DFT results

| Formula | Symmetry | Functional | Result | lab value |
|---|---|---|---|---|
| La2FeGe2 | C2/m | r2SCAN | energy above the convex hull 89 meV per atom; cohesive energy per atom 4.72 eV per atom; density of states at the Fermi level 0.35 per eV per atom; unenhanced Sommerfeld coefficient γ 4.10 mJ/(mol K²); ρ 6.65 g/cm^3 | - |
| BaN4 | P-1, No. 2 | r2SCAN | energy above the convex hull 21 meV per atom; cohesive energy per atom 4.63 eV per atom; density of states at the Fermi level 0.45 per eV per atom; unenhanced Sommerfeld coefficient γ 5.30 mJ/(mol K²); ρ 3.88 g/cm^3 | - |
| GaYTe2 | R-3m, No. 166 | r²SCAN+rVV10 | energy above the convex hull 92 meV per atom; cohesive energy per atom 4.16 eV per atom; density of states at the Fermi level 0.014 per eV per atom; unenhanced Sommerfeld coefficient γ 0.12 mJ/(mol K²); ρ 5.60 g/cm^3; SOC-corrected formation energy -1.056 eV per atom | - |
| Sn4Pd2Mg5 | Pbam, No. 55 | r2SCAN | energy above the convex hull 62 meV per atom; cohesive energy per atom 3.05 eV per atom; density of states at the Fermi level 0.29 per eV per atom; unenhanced Sommerfeld coefficient γ 7.6 mJ/(mol K²); ρ 5.94 g/cm^3; SOC-corrected formation energy -0.342 eV per atom | - |
| SrPt4Ga2Al | R-3m | r2SCAN | energy above the convex hull 117 meV per atom; cohesive energy per atom 5.09 eV per atom; density of states at the Fermi level 0.41 per eV per atom; unenhanced Sommerfeld coefficient γ 7.68 mJ/(mol K²); ρ 11.79 g/cm^3; SOC-corrected formation energy -0.835 eV per atom | - |
| Ir4MnY2Si3 | P-4m2, No. 115 | r2SCAN | energy above the convex hull 0.0 meV per atom; cohesive energy per atom 6.46 eV per atom; density of states at the Fermi level 0.45 per eV per atom; unenhanced Sommerfeld coefficient γ 10.5 mJ/(mol K²); ρ 10.75 g/cm^3; SOC-corrected formation energy -1.050 eV per atom | - |
| V11Ge8 | Pnma, No. 62 | r2SCAN | energy above the convex hull 0.0 meV per atom; cohesive energy per atom 4.73 eV per atom; density of states at the Fermi level 0.54 per eV per atom; unenhanced Sommerfeld coefficient γ 24.1 mJ/(mol K²); ρ 7.06 g/cm^3 | density 6.89 g/cm³ (orthorhombic) |
| ScZrAu | Cmcm | r2SCAN | energy above the convex hull 97 meV per atom; cohesive energy per atom 4.88 eV per atom; density of states at the Fermi level 0.83 per eV per atom; unenhanced Sommerfeld coefficient γ 5.91 mJ/(mol K²); ρ 8.84 g/cm^3; SOC-corrected formation energy -0.524 eV per atom | - |
| AuAgPd2 | Imma, No. 74 | r2SCAN | energy above the convex hull 0.0 meV per atom; cohesive energy per atom 3.73 eV per atom; density of states at the Fermi level 0.48 per eV per atom; unenhanced Sommerfeld coefficient γ 4.56 mJ/(mol K²); ρ 13.38 g/cm^3; SOC-corrected formation energy -0.109 eV per atom | - |
| Mg4Ir7Si6 | Im-3m | r2SCAN | energy above the convex hull 74 meV per atom; cohesive energy per atom 5.65 eV per atom; density of states at the Fermi level 0.43 per eV per atom; unenhanced Sommerfeld coefficient γ 17.2 mJ/(mol K²); ρ 10.63 g/cm^3; SOC-corrected formation energy -0.656 eV per atom | - |
| In2AuNa | Cmcm, No. 63 | r2SCAN | energy above the convex hull 0.0 meV per atom; cohesive energy per atom 2.71 eV per atom; density of states at the Fermi level 0.31 per eV per atom; unenhanced Sommerfeld coefficient γ 2.96 mJ/(mol K²); ρ 8.07 g/cm^3; SOC-corrected formation energy -0.394 eV per atom | - |
| Al5Pt3Ca2 | Cmc2_1, No. 36 | r2SCAN | energy above the convex hull 66 meV per atom; cohesive energy per atom 4.84 eV per atom; density of states at the Fermi level 0.43 per eV per atom; unenhanced Sommerfeld coefficient γ 10.2 mJ/(mol K²); ρ 7.29 g/cm^3; SOC-corrected formation energy -0.918 eV per atom | - |
| Pd3NiZrHf2As4 | Pm, No. 6 | r2SCAN | energy above the convex hull 20 meV per atom; cohesive energy per atom 5.11 eV per atom; density of states at the Fermi level 0.09 per eV per atom; unenhanced Sommerfeld coefficient γ 2.3 mJ/(mol K²); ρ 9.68 g/cm^3; SOC-corrected formation energy -0.846 eV per atom | - |
| Ta3Ge2 | P4/mbm, No. 127 | r2SCAN | energy above the convex hull 77 meV per atom; cohesive energy per atom 6.65 eV per atom; density of states at the Fermi level 0.53 per eV per atom; unenhanced Sommerfeld coefficient γ 6.25 mJ/(mol K²); ρ 13.87 g/cm^3; SOC-corrected formation energy -0.332 eV per atom | - |
| Zr3Rh2AuZn3 | P-62m | r2SCAN | energy above the convex hull 15 meV per atom; cohesive energy per atom 4.63 eV per atom; density of states at the Fermi level 0.64 per eV per atom; unenhanced Sommerfeld coefficient γ 13.50 mJ/(mol K²); ρ 9.37 g/cm^3; SOC-corrected formation energy -0.663 eV per atom | - |
| Ir5Fe2V | Fmm2, No. 42 | r2SCAN | energy above the convex hull 107 meV per atom; cohesive energy per atom 6.47 eV per atom; density of states at the Fermi level 0.71 per eV per atom; unenhanced Sommerfeld coefficient γ 13.28 mJ/(mol K²); ρ 17.2 g/cm^3; SOC-corrected formation energy -0.273 eV per atom | - |
| Y2CoNi3As4 | P-4m2 | r2SCAN | energy above the convex hull 65 meV per atom; cohesive energy per atom 4.65 eV per atom; density of states at the Fermi level 0.24 per eV per atom; unenhanced Sommerfeld coefficient γ 5.6 mJ/(mol K²); ρ 7.44 g/cm^3 | - |
| PdAgS4 | P2/c, No. 13 | r2SCAN | energy above the convex hull 82 meV per atom; cohesive energy per atom 3.26 eV per atom; density of states at the Fermi level 0.63 per eV per atom; unenhanced Sommerfeld coefficient γ 8.94 mJ/(mol K²); ρ 4.74 g/cm^3 | - |
| Ca3Zn2Ga9 | Immm | r2SCAN | energy above the convex hull 50 meV per atom; cohesive energy per atom 2.88 eV per atom; density of states at the Fermi level 0.31 per eV per atom; unenhanced Sommerfeld coefficient γ 10.2 mJ/(mol K²); ρ 5.47 g/cm^3 | - |
| AlTi4C2Sb | P-6m2, No. 187 | r2SCAN | energy above the convex hull 43 meV per atom; cohesive energy per atom 5.77 eV per atom; density of states at the Fermi level 0.36 per eV per atom; unenhanced Sommerfeld coefficient γ 6.72 mJ/(mol K²); ρ 5.25 g/cm^3; SOC-corrected formation energy -0.761 eV per atom | - |
| Rh4CuZn3 | I4/mmm | r2SCAN | energy above the convex hull 47 meV per atom; cohesive energy per atom 4.04 eV per atom; density of states at the Fermi level 0.95 per eV per atom; unenhanced Sommerfeld coefficient γ 17.84 mJ/(mol K²); ρ 10.58 g/cm^3 | - |
| BiTiH | P4/nmm, No. 129 | r²SCAN+rVV10 | energy above the convex hull 5 meV per atom; cohesive energy per atom 3.65 eV per atom; density of states at the Fermi level 0.45 per eV per atom; unenhanced Sommerfeld coefficient γ 3.18 mJ/(mol K²); ρ 8.48 g/cm^3; SOC-corrected formation energy -0.370 eV per atom | - |
| Ga5PtCa | P4/mmm, No. 123 | r2SCAN | energy above the convex hull 84 meV per atom; cohesive energy per atom 3.63 eV per atom; density of states at the Fermi level 0.28 per eV per atom; unenhanced Sommerfeld coefficient γ 4.62 mJ/(mol K²); ρ 7.47 g/cm^3; SOC-corrected formation energy -0.489 eV per atom | - |
| La4Ba2As3O2 | I4/mmm, No. 139 | r²SCAN+rVV10 | energy above the convex hull 39 meV per atom; cohesive energy per atom 5.38 eV per atom; density of states at the Fermi level 0.28 per eV per atom; unenhanced Sommerfeld coefficient γ 7.4 mJ/(mol K²); ρ 6.04 g/cm^3 | - |